Calculated properties

| compound | symmetry | method | result |
|---|---|---|---|
| orthorhombic GaIn2Sb3 | Imm2, orthorhombic | PET-OMAD-S (machine-learned potential) | volume of the conventional unit cell 389.6 Å³; number of formula units Z 2 |
| orthorhombic CF2N2Sr2 | Cmce, orthorhombic | r²SCAN+rVV10 | unit cell volume (28 atoms) 411.9 Å³ |
| ScNbO4 | P-4m2 | MACE-MPA-0 (machine-learned potential) | volume of the unit cell 65.29 Å³; number of formula units Z 1 |
| orthorhombic CsNa3P4O12·4H2O | Imm2, orthorhombic | r²SCAN | unit-cell volume (64 atoms) 775.7 Å³; volume per atom 12.12 Å³ |
| monoclinic Al2MoTa2W3 | Pm, monoclinic | HSE12s | cell volume (8 atoms) 126.3 Å³; volume per atom 15.79 Å³ |
| HgPb3Te4 | Pm-3m | MS2 | conventional cell volume (8 atoms) 255.3 Å³ |
| monoclinic Ag5F12H2 | C2/m, monoclinic | r²SCAN | volume of the unit cell (38 atoms) 488.7 Å³ |
| tetragonal Ru5Ta4Ti | P4/mmm, tetragonal | GGA-PBEsol | unit cell volume (10 atoms) 152.0 Å³ |
| trigonal PbS3Sn2 | P-3m1, trigonal | PET-OMat-S (machine-learned potential) | cell volume 154.0 Å³; number of formula units Z 1 |
| rhombohedral Cl9Cr2Cs3 | R3m, rhombohedral | r²SCAN | volume of the unit cell (hexagonal axes, Z = 3) 1234 Å³; volume per atom 29.38 Å³ |
| rhombohedral FeMn2O6Ta | R3, rhombohedral | r²SCAN+U | cell volume V (hexagonal axes, Z = 3) 339.6 Å³ |
| tetragonal Ag2AlBO4 | I-4, tetragonal | r²SCAN | cell volume (Z = 2) 173.8 Å³; volume per atom 10.86 Å³ |
| bcc Nb | - | PET-OMAD-S (machine-learned potential) | volume of the conventional unit cell (2 atoms) 35.08 Å³ |
| hexagonal Bi3Sc5 | P63/mcm, hexagonal | r²SCAN | volume of the unit cell 389.1 Å³; number of formula units Z 2 |
| orthorhombic GeNiPdSi | Pmn21, orthorhombic | GGA-PBE | unit cell volume (8 atoms) 115.8 Å³; volume per atom 14.48 Å³ |
| triclinic Ag4Ba2S5SeSn2Te2 | P1, triclinic | GGA-PBEsol | unit cell volume 428.8 Å³; number of formula units Z 1 |